First-principles data

Task: estimate the r²SCAN+rVV10 result for HI₂ (#12).
Answer: occupation n_1s per H atom 1.0, occupied H 1s band centre relative to EF -5.37 eV, occupation n_5p per I atom 5.0 and occupied I 5p band centre relative to EF -2.07 eV

Task: estimate the r²SCAN result for BiMg₄Sn (#12).
Answer: occupation n_6p per Bi atom 4.9 and occupied Bi 6p band centre relative to EF -3.65 eV

Task: estimate the r²SCAN+rVV10 result for C₁₄H₁₆CuF₆N₈O₆S₂ (#2).
Answer: occupation n_2p per F atom 5.1 and fluorine 2p band centre (filled states only, valence band top at zero) -6.51 eV

Task: estimate the r²SCAN result for Ba2ZrO3 (Immm).
Answer: occupation n_5p per Ba atom 5.9, occupied Ba 5p band centre relative to EF -14.11 eV, occupation n_4d per Zr atom 2.3, occupied Zr 4d band centre relative to EF -3.71 eV, occupation n_2p per O atom 5.1 and occupied O 2p band centre relative to EF -4.85 eV

Task: estimate the r²SCAN result for CuK₃Sn₄ (#59).
Answer: occupation n_3p per K atom 6.0, potassium 3p band centre (filled states only, valence band top at zero) -14.92 eV, occupation n_3d per Cu atom 9.8, copper 3d band centre (filled states only, valence band top at zero) -2.42 eV, occupation n_5s per Sn atom 1.6 and tin 5s band centre (filled states only, valence band top at zero) -6.29 eV

Q: What does r²SCAN give for Bi₂Ga₂Zn (#127)?
A: The occupation n_6s per Bi atom is 1.8, the occupied Bi 6s band centre relative to EF is -10.83 eV, the occupation n_6p per Bi atom is 3.1 and the occupied Bi 6p band centre relative to EF is -2.72 eV.

Task: estimate the r²SCAN result for B₃Ca₄MgN₆ (#229).
Answer: occupation n_2p per B atom 1.5, occupied B 2p band centre relative to EF -7.28 eV, occupation n_2p per N atom 4.5 and occupied N 2p band centre relative to EF -6.57 eV

Task: estimate the r²SCAN result for Sc3Ni4Ge2Si2 (Immm).
Answer: occupation n_3d per Sc atom 2.0, occupied Sc 3d band centre relative to EF -2.29 eV, occupation n_3d per Ni atom 8.9, occupied Ni 3d band centre relative to EF -2.24 eV, occupation n_4s per Ge atom 1.4 and occupied Ge 4s band centre relative to EF -8.96 eV